DFT results

- delafossite GaAgO2 (R-3m): PET-OMAD-S (machine-learned potential) unit-cell volume (hexagonal axes) 143.1 Å³, number of formula units Z 3, volume per atom 11.93 Å³
- Al5P2As2Sb (I-4m2): PET-OMat-S (machine-learned potential) unit cell volume (20 atoms) 472.2 Å³
- Pb7Fe7F34 (C2/m): r2SCAN+rVV10 (remark: not the ground state) unit cell volume 1335 Å³, number of atoms in the cell 96
- cubic ZrBaO3 (Pm-3m): rigid-ion Morse (force field) unit-cell volume (Z = 1) 73.89 Å³, volume per atom 14.78 Å³
- Ag3Pd2 (P4/mmm): EAM (force field) unit cell volume (10 atoms) 163.3 Å³, volume per atom 16.33 Å³
- RbK2Na6Bi3 (P-3m1): r2SCAN+rVV10 unit cell volume 363.8 Å³, number of formula units Z 1, volume per atom 30.32 Å³
- Sn2GeC (P-4m2): DFT (PBE) cell volume (Z = 1) 92.82 Å³
- TaMnP2 (P-3m1): MACE-MPA-0 (machine-learned potential) conventional cell volume 56.07 Å³, number of atoms in the cell 4, volume per atom 14.02 Å³